Computed values

r²SCAN+U predicts that Rb₂NaVOF₅ (space group I4mm, No. 107) (temperature: 300) (remark: without scattering by spins) has a lattice thermal conductivity in its best direction at 300 K by the Boltzmann equation in r2SCAN+U of 1.94 W/(m K), a mean lattice thermal conductivity with one isotope of each element at 300 K by the Boltzmann equation in r2SCAN+U of 1.93 W/(m K), a lattice thermal conductivity along a at 300 K by the Boltzmann equation in r2SCAN+U of 1.94 W/(m K), a lattice thermal conductivity along b at 300 K by the Boltzmann equation in r2SCAN+U of 1.94 W/(m K) and a lattice thermal conductivity along c at 300 K by the Boltzmann equation in r2SCAN+U of 1.91 W/(m K).